{"formula": "monoclinic NiPt5Ti6", "sg": "C2/m", "xc": "r2SCAN meta-GGA", "magnitude of the spin contribution to the titanium magnetic moment in the presence of SOC [μ_B]": 0.58}
{"formula": "Gd2IrPb", "sg": "P4/mmm", "xc": "r2SCAN meta-GGA", "magnitude of the spin contribution to the gadolinium magnetic moment in the presence of SOC [μ_B]": 7.13, "magnitude of the spin contribution to the iridium magnetic moment in the presence of SOC [μ_B]": 0.37}
{"formula": "tetragonal Cu5Ni2Pt", "sg": "I4/mmm", "xc": "r2SCAN meta-GGA", "magnitude of the spin contribution to the nickel magnetic moment in the presence of SOC [μ_B]": 0.26, "total spin moment (SOC included) [μB per formula unit]": 0.46}
{"formula": "K2Np3O8(SeO3)2", "sg": "P-1", "xc": "r2SCAN meta-GGA", "magnitude of the spin contribution to the neptunium magnetic moment in the presence of SOC [μ_B]": 0.73}
{"formula": "monoclinic Cl6HfPu", "sg": "C2/m", "xc": "r2SCAN+rVV10", "magnitude of the spin contribution to the plutonium magnetic moment in the presence of SOC [μ_B]": 4.97, "magnitude of the spin contribution to the hafnium magnetic moment in the presence of SOC [μ_B]": 0.21, "total spin moment (SOC included) [μB per formula unit]": 5.86}
{"formula": "tetragonal Ca2NiPt4Si3", "sg": "P-4m2", "xc": "r2SCAN meta-GGA", "magnitude of the spin contribution to the nickel magnetic moment in the presence of SOC [μ_B]": 0.19, "total spin moment (SOC included) [μB per formula unit]": 0.22}
{"formula": "trigonal F6KOsRb", "sg": "P312", "xc": "r2SCAN meta-GGA", "magnitude of the spin contribution to the osmium magnetic moment in the presence of SOC [μ_B]": 0.96, "total spin moment (SOC included) [μB per formula unit]": 1.88}
{"formula": "monoclinic F6PtRh", "sg": "C2", "xc": "r2SCAN meta-GGA", "magnitude of the spin contribution to the platinum magnetic moment in the presence of SOC [μ_B]": 0.49}
{"formula": "monoclinic Sc2Te4Ti", "sg": "C2/m", "xc": "r2SCAN+rVV10", "magnitude of the spin contribution to the titanium magnetic moment in the presence of SOC [μ_B]": 1.28}
{"formula": "rhombohedral Ga2NiO6Sn", "sg": "R3", "xc": "r2SCAN+U", "magnitude of the spin contribution to the nickel magnetic moment in the presence of SOC [μ_B]": 1.71}
{"formula": "triclinic Cl6HgPuRb2", "sg": "P-1", "xc": "r2SCAN+rVV10", "magnitude of the spin contribution to the plutonium magnetic moment in the presence of SOC [μ_B]": 3.69, "total spin moment (SOC included) [μB per formula unit]": 3.84}
{"formula": "monoclinic Li2N4PuSr2", "sg": "C2/m", "xc": "r2SCAN meta-GGA", "magnitude of the spin contribution to the plutonium magnetic moment in the presence of SOC [μ_B]": 2.14, "magnitude of the spin contribution to the nitrogen magnetic moment in the presence of SOC [μ_B]": 0.14}
{"formula": "Mg2NiTa2O8", "sg": "C2/c", "xc": "r2SCAN+U", "magnitude of the spin contribution to the nickel magnetic moment in the presence of SOC [μ_B]": 1.71, "total spin moment (SOC included) [μB per formula unit]": 2.00}
{"formula": "tetragonal BiCmV2O8", "sg": "I-4m2", "xc": "r2SCAN meta-GGA", "magnitude of the Cm spin magnetic moment with spin-orbit coupling [μ_B]": 6.26, "total spin moment (SOC included) [μB per formula unit]": 6.83}
{"formula": "trigonal AcNiO6Ru", "sg": "P312", "xc": "r2SCAN+U", "magnitude of the spin contribution to the ruthenium magnetic moment in the presence of SOC [μ_B]": 1.50}
{"formula": "monoclinic CaF8HgNa2", "sg": "P2/m", "xc": "r2SCAN meta-GGA", "magnitude of the spin contribution to the mercury magnetic moment in the presence of SOC [μ_B]": 0.48}